Computed values

[r2SCAN] CdPa₂O₆ (Immm): energy above the convex hull = 0.0 meV per atom, energy of cohesion = 6.76 eV per atom, mass density = 9.54 g/cm3, formation energy with SOC = -3.349 eV per atom
[HSE06] Co2FeSi (Fm-3m), As substituting for Fe, 1 in 8: density of electronic states g(E) within roughly 0.4 eV on either side of the Fermi level = 0.114 states/eV per atom, spin polarization around the Fermi energy = 99.77 %, net spin magnetization integrated over the cell = 45 Bohr magnetons, largest on-site spin moment = 3.333 Bohr magnetons
[r2SCAN] Ta2Pt9Cu (P4/mmm): η_Q(Ta) = 0.00, zz component of the Cu electric-field-gradient tensor in its principal axis system = 2.04 ×10²¹ V/m², η_Q(Cu) = 0.00
[r2SCAN] Sr5Au5Zn2 (C2/m): plasma frequency ω_p = 3.46 eV, RMS Fermi velocity = 5.01 ×10⁵ m/s, ρ_0 × λ = 22.9 ×10⁻¹⁶ Ω m², minimum plasma frequency = 3.31 eV, maximum Drude plasma frequency = 3.67 eV, ρ_0λ along the best axis = 19.8 ×10⁻¹⁶ Ω m²
[r2SCAN] La₃YIn₁₂ (P4/mmm): unscreened Drude plasma frequency ħω_p = 5.45 eV, smallest principal Drude plasma energy ħω_p = 5.35 eV, energy of the lowest-lying plasmon = 11.86 eV, −ε_1/ε_2 at 633 nm = 0.81, solar absorptance α_s (opaque) = 28 %, visible transmittance T_vis at a film thickness of 10 nm = 20 %
[r2SCAN] ZrTaB₂ (Amm2): interband imaginary permittivity ε″ at 0.5 eV = 14, interband imaginary permittivity ε″ at 0.75 eV = 14, interband imaginary permittivity ε″ at 1 eV = 14, interband imaginary permittivity ε″ at 1.25 eV = 16, interband imaginary permittivity ε″ at 1.5 eV = 19, interband imaginary permittivity ε″ at 2 eV = 18
[r2SCAN] Rh₅Si₃ (Pbam): V/N = 13.2 Å^3/atom
[r2SCAN] Sc3Ru2PdGa3 (P-62m): resistivity × MFP, worst axis = 22.1 ×10⁻¹⁶ Ω m²
[r²SCAN+U+rVV10] CdFe₂Br₈ (C2/m): density-of-states mass of conduction electrons = 14 m0, effective conduction band density of states (300 K) = 1.3e+21 per cm³, ΔE to next CB (same spin) = 0.00 eV, hole eff. mass = 3.7 m0, DOS effective mass m*_DOS (holes) = 3.9 m0, VB effective density of states at 300 K = 2e+20 per cm³
[r²SCAN and HSE06] AuP2O6 (C2/c): static dielectric constant κ = 5.1
[HSE06] Sr2TiNbO6 (I4/m) (remark: doubtful: it includes the strain energy of another functional's geometry): E_f = -3.09 eV per atom
[the Wannier-Mott model (on r²SCAN's masses and permittivity)] BaCaSn (Pnma) (remark: by the Wannier-Mott model): calculated excitonic binding energy entering the optical bandgap = 0.06 eV
[r2SCAN] Ca₅Ge₂Si (I4/mcm): compression modulus = 42 GPa
[r2SCAN] PdPt (Pmmn): zz component of the Pd electric-field-gradient tensor in its principal axis system = 0.50 ×10²¹ V/m², Pd quadrupolar coupling constant C_Q (absolute value) = 7.99 MHz, highest Pd NQR frequency = 2.39 MHz
[HSE06] LaBi₃Te₆ (P2₁/m), Zr_La: transition level ε(+/0) measured from the VBM = 0.95 eV, transition level ε(+/0) measured down from the CBM = 0.18 eV
[HSE06] Ba2TiIrO6 (Fm-3m): calculated bandgap = 0.00 eV